First-principles data

formula; symmetry; experiment; functional; calculated VBM–CBM gap [eV]
MgBr2; P-3m1; band gap = 8.2 eV; HSE06; 5.58
alpha-MgH2; P42/mnm; -; GLLB-SC; 7.18